Calculated properties

In₂Si₂S₃O₃ [#1], -1% uniaxial deformation along [001]
functional: HSE06
lowest optical phonon frequency at Γ (imaginary shown as negative): 58.71 cm^-1

AgGeSiP₃ [#8], free holes
functional: HSE06 with spin–orbit coupling
Seebeck coefficient (1e+18 cm⁻³ doping, 900 K): -79 uV/K
Seebeck coefficient (1e+19 cm⁻³ doping, 900 K): 24 uV/K
Seebeck coefficient (1e+20 cm⁻³ doping, 900 K): 211 uV/K
Seebeck coefficient (1e+21 cm⁻³ doping, 900 K): 69 uV/K